First-principles data

[r2SCAN] Mg4PtRuSi2 [No. 187]: mean Bader basin volume (Mg) = 6.4 Å³, mean Bader basin volume (Ru) = 35.4 Å³, mean Bader basin volume (Pt) = 35.2 Å³, mean Bader basin volume (Si) = 19.5 Å³
[r²SCAN+U] Ba3Fe2IrO9 [P-3m1]: mean Bader basin volume (Ba) = 20.8 Å³, mean Bader basin volume (Fe) = 7.8 Å³, mean Bader basin volume (Ir) = 10.4 Å³, mean Bader basin volume (O) = 12.1 Å³
[r²SCAN+rVV10] Sn2Se3 [Cc]: mean Bader basin volume (Sn) = 23.8 Å³, mean Bader basin volume (Se) = 36.3 Å³
[r2SCAN] Ca3Ga2Pd [No. 62]: mean Bader basin volume (Ca) = 16.3 Å³, mean Bader basin volume (Pd) = 30.5 Å³, mean Bader basin volume (Ga) = 38.3 Å³